- HgMnH6 (C2/m): r²SCAN+rVV10 total magnetic moment per atom 0.38 μ_B/atom
- CrIrF6 (R-3): r²SCAN+U total magnetic moment per atom 0.38 μ_B/atom
- V5CuB6 (Pmmn): DFT-r2SCAN total magnetic moment per atom 0.00 μ_B/atom
- Co6In2SnSb (P-6m2): DFT-PBEsol total magnetic moment per atom 0.51 μ_B/atom